Computed values

compound; space group; functional; remark; result
Ag3In(PO4)2; C2/m, #12; r2SCAN+rVV10; -; volume of the unit cell (Z = 2) 346.9 Å³
Co2Te2BrCl; Pmm2, #25; r2SCAN+rVV10; -; "unit-cell volume 133.6 Å³; number of formula units Z 1"
ZnSiN2; R-3m, #166; mBEEF; -; "unit cell volume (hexagonal axes) 102.4 Å³; number of formula units Z 3"
Ag2MgSnTe4; I-42m, #121; r²SCAN; -; "unit cell volume 538.4 Å³; number of atoms in the cell 16"
Ti4NiCu3; Pmm2, #25; SevenNet-0 (machine-learned potential); -; "cell volume 114.0 Å³; number of formula units Z 1"
CaGaGeH; P3m1; PET-OMAD-S (machine-learned potential); -; "unit cell volume 67.72 Å³; number of formula units Z 1; volume per atom 16.93 Å³"
Y3ScP4; Pm-3m, #221; r²SCAN; -; "cell volume 175.9 Å³; number of formula units Z 1; volume per atom 21.98 Å³"
Zn3WN4; P-43m, #215; HSE06; -; "cell volume V 97.84 Å³; number of atoms in the cell 8"
TaRhCo2; P4/mmm, #123; PET-OMAD-S (machine-learned potential); -; conventional cell volume (Z = 1) 49.99 Å³
δ′-NbN; P63/mmc; PBE+rVV10L; -; conventional cell volume (4 atoms) 43.47 Å³
SiHCl3; P63, #173; r2SCAN+rVV10; -; "conventional cell volume 248.5 Å³; number of atoms in the cell 10"
chalcopyrite AgInSe2; I-42d; r²SCAN; -; "unit cell volume 449.4 Å³; number of formula units Z 4"
Hg2SnGeAs4; I-4; r²SCAN; -; "cell volume V (16 atoms) 431.7 Å³; volume per atom 26.98 Å³"
NiAgCu2; P-3m1, #164; PBEsol; -; "cell volume V (4 atoms) 50.24 Å³; volume per atom 12.56 Å³"
MoFe4; I4/m, #87; r²SCAN; doubtful; cell volume (10 atoms) 123.6 Å³
Al2AsP; P4/mmm, #123; GFN1-xTB (tight binding); -; "unit cell volume 66.86 Å³; number of formula units Z 1; volume per atom 16.71 Å³"
Co5Al6; Immm, #71; r²SCAN; -; unit cell volume (22 atoms) 268.2 Å³
Mg3ZnGe2O8; R-3m, #166; rigid-ion Morse (force field); -; "volume of the conventional unit cell (hexagonal axes) 432.0 Å³; number of formula units Z 3"
AgHg2GaS4; I-42m, #121; r2SCAN+D3(BJ); -; "unit cell volume 373.5 Å³; number of formula units Z 2"
HfTa2ZrNbC5; Imm2, #44; MACE-MPA-0 (machine-learned potential); -; unit cell volume (20 atoms) 236.4 Å³
NiIr2O6; P42/mnm, #136; LDA; -; "conventional cell volume 176.4 Å³; number of atoms in the cell 18"
La2SnO; P4/nmm; PBEsol; -; unit cell volume (8 atoms) 205.2 Å³
Ti6O7; P43212, #96; r²SCAN; -; "volume of the unit cell 583.4 Å³; number of atoms in the cell 52"
TlCuO; P41, #76; r2SCAN+U; -; "volume of the unit cell 240.1 Å³; number of atoms in the cell 12; volume per atom 20.01 Å³"
BaMn2Te3; Cmcm, #63; r²SCAN; -; "unit cell volume 741.1 Å³; number of atoms in the cell 24"
NaCuZrS3; Cmcm, #63; r²SCAN; -; "cell volume V 469.9 Å³; number of atoms in the cell 24"
Cs2Hg(CO3)2; C2/m, #12; r²SCAN; -; unit cell volume (Z = 2) 407.0 Å³
MgRhAs; Pnma, #62; r²SCAN; -; "cell volume V 195.0 Å³; number of atoms in the cell 12"
Pb2SeS; C2/m, #12; PET-OMAD-S (machine-learned potential); -; "unit cell volume 216.4 Å³; number of formula units Z 2; volume per atom 27.05 Å³"
MnPS3; C2/m; MS2; -; "unit cell volume 436.6 Å³; number of formula units Z 4"
NaCuSe; P63/mmc, #194; LDA; -; "unit cell volume (6 atoms) 112.7 Å³; volume per atom 18.78 Å³"
KYS2; R-3m, #166; PBE; -; "cell volume V (hexagonal axes) 315.0 Å³; number of atoms in the cell 12"